First-principles data

With r2SCAN, we obtain for rhombohedral LaY2Cu2Al7 (R-3m) a plasma energy of 3.8 eV, a root mean square Fermi speed of 0.48 ×10⁶ m/s, a coupling weighted logarithmic mean phonon energy of 20 meV, a coupling weighted root mean square phonon energy of 24 meV, a lambda times mean square phonon energy of 180 meV² and a phonon energy below which half of lambda lies of 20 meV.
Calculations on monoclinic Rb3PrTb2S6 (C2/m) with r2SCAN+rVV10 (remark: 4f levels left out) yield an energy above hull of 4 meV/atom and a density of 4.49 g/cm³.
With r2SCAN, we obtain for HfTiAg4Al2 (P-6m2) a density of 8.338 g/cm³, a mean distance to the nearest neighbour of 2.690 Å, a lattice constant a of 4.416 Å, a lattice constant c of 8.395 Å and a mean distance from the Ag site to its 11 nearest neighbours of 2.823 Å.
With r2SCAN, we obtain for Zn4MnOS4 (Cm) (at 300 K) a lattice thermal conductivity (a) of 12 W/(m K), a lattice thermal conductivity (b) of 11 W/(m K) and a lattice thermal conductivity (c) of 11 W/(m K).
Calculations on monoclinic Ca2ZnP2 (P21/c) with r2SCAN shifted to the HSE06 gap yield a calculated onset above band gap of 0.41 eV, an onset of direct absorption at 10 per μm of 2.65 eV, a direct absorption at 589 nm of 0.19 per μm and an efficiency of an ideal solar cell 0.5 μm thick by direct absorption of 14.3 %.
Calculations on rhombohedral Ni2PtAg3Bi6 (R-3) with HSEsol yield a density of states within about 0.4 eV of the Fermi level of 0.299 states/eV per atom and an energy of mixing from PtAgBi2 and NiAgBi2 in the P-3m1 structure of 1.244 meV/atom.
Calculations on rhombohedral Bi3InS6 (R3m) with r2SCAN (remark: signs depend on the cell's orientation) yield a second-harmonic coefficient (d22) of -11.7 pm/V, a second-harmonic coefficient (d31) of 7.57 pm/V and a second-harmonic coefficient (d33) of 6.41 pm/V.
Calculations on SrZrO3(010) [Pnma] covered by TiN(100) [Fm-3m] with r2SCAN+rVV10 (remark: this method failed a lab check: work of separation) yield a work of separation of 2.31 J/m².